First-principles data

| formula | symmetry | functional | result |
|---|---|---|---|
| CuAu6In2 | P42/mnm | r2SCAN | reflectance at a wavelength of 450 nm 65 %; reflectance at a wavelength of 550 nm 74 %; reflectance at a wavelength of 633 nm 78 %; reflectance at a wavelength of 650 nm 78 % |
| C₃H₅N₉ | P-1, #2 | r²SCAN+rVV10 | maximum phonon frequency 3416 cm-1; frequency of the uppermost LO branch as q → 0 3416 cm-1; mean phonon frequency 1046 cm-1; ΘD from the first moment of the phonon DOS 2007 K; largest gap in the vibrational density of states (VDOS) 1272 cm-1; zero-point vibrational energy 194.6 meV atom⁻¹ |